DFT results

Ni2RuSe6 in P21/c was studied in r2SCAN, where its magnetic moment per atom equals 0.00 Bohr magnetons per atom.
Within PBE, NiAl2 in I4/mcm is found to have a magnetic moment per atom of 0.00 Bohr magnetons per atom.
Within r²SCAN linear response, ordered Mg0.5Zn0.5Mn2As2 in I-42m (transition: Curie) is found to have a paramagnetic Curie temperature θp from linear-response theory of -2401 K.
WXeBr6 in C2/c (no spin) was studied in r²SCAN+rVV10, where its D_calc equals 5.01 g/cm3 and its crystal binding energy relative to isolated atoms equals 2.64 eV per atom.
Within r2SCAN, Th2CoIrSi2 in Cm is found to have a maximum on-site magnetic moment of 0.81 Bohr magnetons, a magnetisation μ0M of 0.00 T, an abs(P(EF)) of 0.0 % and an energy gain of the FM state over the most stable alternative spin configuration of -11 meV per magnetic atom.
Within HSE06, CsPaSe3 in Cmcm is found to have a calculated Eg^dir of 2.06 eV.
Within r2SCAN, Y2Ir2Cd in Immm is found to have a mean atomic volume of 21.4 A^3/atom.
EuB2C2 in I4/mcm was studied in PBE, where its mean atomic volume equals 11.1 A^3/atom.